DFT results

formula & space group & functional & result \\
\hline
Cs₄KH₅ & R3̄m & r²SCAN+SOC & conventional cell volume (hexagonal axes, 30 atoms) 908.6 Å³ \\
PdAu₄Sn & C2/m & DFT (PBEsol) & conventional cell volume (12 atoms) 208.3 Å³; volume per atom 17.35 Å³ \\
Ba₂TiSnO₆ & P4/mmm & DFT (PBE) & conventional cell volume 137.9 Å³; number of atoms in the cell 10 \\
Tl₂CaInCl₅ & Cmc2₁ & r²SCAN+rVV10 & conventional cell volume 1175 Å³; number of atoms in the cell 36 \\
ZnAl2GeSe6 & P2 & r²SCAN+rVV10 & conventional cell volume 980.8 Å³; number of atoms in the cell 40 \\
Co₂Cu₂Al & I4/mmm & EAM (force field) & conventional cell volume (10 atoms) 124.2 Å³ \\
Mg₂Hf₄CN & P3̄m1 & DFT (r2SCAN) & conventional cell volume 141.9 Å³; number of formula units Z 1; volume per atom 17.73 Å³ \\
CuBiNF & P3m1 & BLYP & conventional cell volume (4 atoms) 74.37 Å³ \\
β-GaSe & P63/mmc & DFT (LDA) & conventional cell volume (8 atoms) 188.7 Å³ \\
BaCdSe2 & P63/mmc & hybrid DFT (HSE06) & conventional cell volume (8 atoms) 230.2 Å³ \\
Cu2HgSnS4 & I-42m & DFT (PBEsol) & conventional cell volume (Z = 2) 334.0 Å³ \\
C₄H₅NO₄Se & P1̄ & MACE-MPA-0+D3(BJ) (machine-learned potential) & conventional cell volume 338.9 Å³; number of atoms in the cell 30 \\
Ga6P5Sb & Cm & DFT (PBEsol) & conventional cell volume (Z = 2) 513.8 Å³ \\
LuCu₂Si₂ & I4/mmm & SevenNet-l3i5 (machine-learned potential) & conventional cell volume (10 atoms) 153.2 Å³; volume per atom 15.32 Å³ \\
AgSb₆Te₁₀ & R3̄m & r²SCAN+rVV10 & conventional cell volume (hexagonal axes, 51 atoms) 1613 Å³ \\
CeRu4P12 & Im-3 & DFT (r2SCAN) & conventional cell volume (34 atoms) 524.6 Å³ \\
ZnCN2 & R-3m & DFT (PBEsol) & conventional cell volume (hexagonal axes, 12 atoms) 126.1 Å³ \\
Bi₂SeS₂ & Pnma & r²SCAN+rVV10 & conventional cell volume 522.0 Å³; number of formula units Z 4 \\
In2GaAl3Sb2As4 & Cm & PET-OMat-S (machine-learned potential) & conventional cell volume (24 atoms) 661.4 Å³; volume per atom 27.56 Å³ \\
Th₂Se₅ & Pbcn & r²SCAN+rVV10 & conventional cell volume (Z = 4) 683.2 Å³ \\
RbGaSi₇Te₁₂ & P1 & hybrid DFT (HSE06) & conventional cell volume 965.2 Å³; number of atoms in the cell 21 \\
tetragonal perovskite BaTiO₃ & - & DFT (LDA) & conventional cell volume 61.46 Å³; number of formula units Z 1 \\
Ca₂PbZrO₆ & Fm3̄m & DFT (PBEsol) & conventional cell volume 568.6 Å³; number of atoms in the cell 40 \\
LaTi₂Zn₄ & I4/mmm & DFT (r2SCAN) & conventional cell volume 248.9 Å³; number of formula units Z 2 \\
BaNiN & Pnma & DFT (r2SCAN) & conventional cell volume 714.6 Å³; number of atoms in the cell 36 \\
SrS₄ & C2/c & DFT (PBEsol) & conventional cell volume (20 atoms) 428.0 Å³; volume per atom 21.40 Å³ \\
Ba₂CaSn₃O₉ & P3̄m1 & DFT (r2SCAN) & conventional cell volume (Z = 1) 205.8 Å³; volume per atom 13.72 Å³ \\
2H-CuScO2 & P63/mmc & hybrid DFT (HSE06) & conventional cell volume 102.2 Å³; number of atoms in the cell 8; volume per atom 12.78 Å³ \\
Mg₃Cd₅S₇Se & P3m1 & DFT (PBEsol) & conventional cell volume 387.6 Å³; number of atoms in the cell 16 \\
CrTeBr & P3m1 & r²SCAN+rVV10 & conventional cell volume 79.77 Å³; number of atoms in the cell 3 \\
Ba3Cu3Sc4O12 & I4/mcm & r²SCAN+U & conventional cell volume (Z = 4) 1191 Å³ \\
LiBi₃O₄I₂ & Amm2 & DFT (r2SCAN) & conventional cell volume 421.0 Å³; number of atoms in the cell 20 \\